Simulation summary

Formula  Symmetry  Functional  Result
tetragonal K2InBrF4  P4/mmm  r2SCAN  unit cell volume (8 atoms) 141.1 Å³
orthorhombic Sr2PtGe  Amm2  rev-vdW-DF2  unit cell volume 230.9 Å³; number of formula units Z 2; volume per atom 28.86 Å³